According to r2SCAN, YbMnSi in Pnma has a wavelength of the dip in reflectivity of 520 nm and a reflectivity at the dip wavelength of 44 %.
According to optB86b-vdW, Hf substituting for Y in YNiAl5 in P4/mmm (1 in 4) has a density of states within about 0.4 eV of the Fermi energy of 0.333 states/eV per atom.